When a-Fe$_{39}$Co$_{31}$B$_{30}$ is calculated with DFT-r2SCAN (remark: a learned potential made the glass; this method failed its lab check), the κ$_{L}$(300 K) is 0.86 W/m-K.

When a-Co$_{64}$B$_{27}$P$_{9}$ is calculated with DFT-r2SCAN (remark: a learned potential made the glass; this method failed its lab check), the κ$_{L}$(300 K) is 0.85 W/m-K.